{"formula": "Fe2Ga3", "sg": "P-3m1", "xc": "r²SCAN", "unit cell volume [Å³]": 73.55, "number of atoms in the cell": 5, "volume per atom [Å³]": 14.71}
{"formula": "Li2ZnGeTe4", "sg": "I-42m", "xc": "GGA-PBEsol", "unit cell volume [Å³]": 459.8, "number of atoms in the cell": 16}
{"formula": "W2SSe3", "sg": "C2/m", "xc": "LDA", "volume of the conventional unit cell (24 atoms) [Å³]": 459.5}
{"formula": "Rb2TiBr4F2", "sg": "I4/mmm", "xc": "r2SCAN+rVV10", "volume of the conventional unit cell (Z = 2) [Å³]": 508.1}
{"formula": "FeB-type TiSi", "xc": "GGA-PBEsol", "cell volume V [Å³]": 116.7, "number of atoms in the cell": 8}
{"formula": "Li3As", "sg": "P63/mmc", "xc": "GGA-PBEsol", "unit cell volume (Z = 2) [Å³]": 125.4}
{"formula": "Ti3P4", "sg": "Pnma", "xc": "r²SCAN", "conventional cell volume (Z = 4) [Å³]": 455.2}
{"formula": "LaYO3", "sg": "P2/m", "xc": "GGA-PBEsol", "cell volume (10 atoms) [Å³]": 146.7}
{"formula": "Ti2Nb5", "sg": "R-3m", "xc": "GGA-PBEsol", "cell volume V (hexagonal axes) [Å³]": 361.1, "number of formula units Z": 3, "volume per atom [Å³]": 17.19}
{"formula": "Ba5Ca", "sg": "P4/mmm", "xc": "PET-MAD-S 1.6 (machine-learned potential)", "volume of the conventional unit cell [Å³]": 356.6, "number of atoms in the cell": 6}
{"formula": "BaBi2O4", "sg": "C2/m", "xc": "r2SCAN+D3(BJ)", "cell volume (28 atoms) [Å³]": 534.9}
{"formula": "LaAg", "sg": "Pm-3m", "xc": "GGA-PBE", "conventional cell volume [Å³]": 56.18, "number of formula units Z": 1, "volume per atom [Å³]": 28.09}
{"formula": "zinc-blende GaP", "sg": "F-43m", "xc": "GGA-PBEsol", "unit-cell volume (8 atoms) [Å³]": 161.0}
{"formula": "TlTe", "sg": "Fm-3m", "xc": "r2SCAN+rVV10", "unit-cell volume (8 atoms) [Å³]": 253.8, "volume per atom [Å³]": 31.73}
{"formula": "GePb5C2", "sg": "P3m1", "xc": "r²SCAN", "unit cell volume [Å³]": 208.8, "number of atoms in the cell": 8}
{"formula": "MgPo", "sg": "F-43m", "xc": "r2SCAN+rVV10", "conventional cell volume (8 atoms) [Å³]": 289.8}